Simulation summary

| Formula | Space group | Case | Theory | Remark | Result |
|---|---|---|---|---|---|
| LiGeBO4 | I-4 | Mn on Li's site | r2SCAN with HSE06 band edges | further charges may be stable | (+2/+1) thermodynamic transition level above the valence band edge 1.51 eV; (+2/+1) thermodynamic transition level below the conduction band edge 5.28 eV; (+1/-1) thermodynamic transition level above the valence band edge 5.15 eV; (+1/-1) thermodynamic transition level below the conduction band edge 1.63 eV |
| Cs$_3$Ac$_3$PuO$_8$ | R$\bar{3}$m | - | r2SCAN+U | - | magnitude of m$_s$(Pu) with SOC 3.42 μB; net spin moment with SOC 3.85 μB per formula unit |